tetragonal Nb2Hf2CN3 (space group P4/mmm, no. 123), neutral N vacancy (next to 4 Hf and 2 Nb), periodic cell with 32 atoms by r2SCAN meta-GGA => average outward displacement of the defect's nearest neighbors -0.021 Å, greatest distance moved by any host atom 0.075 Å
monoclinic MnCa2SbO6 (space group C2/m, no. 12), neutral O vacancy (3-fold site), periodic cell with 40 atoms by HSE06 hybrid DFT (remark: not the ground state) => average outward displacement of the defect's nearest neighbors 0.012 Å, greatest distance moved by any host atom 0.179 Å
Na2LiRhH6 (space group P-3m1), neutral Li-on-Na antisite, 60-atom cell by r2SCAN meta-GGA => average outward displacement of the defect's nearest neighbors -0.061 Å, greatest distance moved by any host atom 0.095 Å
HfTi4Al2C3 (space group R-3m), neutral Al-on-C antisite (next to 6 Ti), 40-atom cell by r2SCAN meta-GGA => average outward displacement of the defect's nearest neighbors 0.244 Å, greatest distance moved by any host atom 0.244 Å
CoNiGe (space group Pmc21), neutral Ni-on-Ge antisite (next to 3 Co and 7 Ni), 24-atom cell by DFT (PBEsol) => average outward displacement of the defect's nearest neighbors -0.010 Å, greatest distance moved by any host atom 0.135 Å
La3Y2ScTe6 (space group C2/m), neutral Sc-on-La antisite (site 1 of 2), 36-atom cell by r2SCAN meta-GGA => average outward displacement of the defect's nearest neighbors -0.168 Å, greatest distance moved by any host atom 0.194 Å
trigonal Bi2FeBa3O9 (space group P-3m1, no. 164), neutral O vacancy (next to 1 Fe), periodic cell with 30 atoms by r2SCAN meta-GGA => average outward displacement of the defect's nearest neighbors -0.010 Å, greatest distance moved by any host atom 0.512 Å
HfTiTe4 (space group P-3m1), neutral Hf vacancy, 36-atom cell by r²SCAN+D3(BJ) => average outward displacement of the defect's nearest neighbors -0.073 Å, greatest distance moved by any host atom 0.102 Å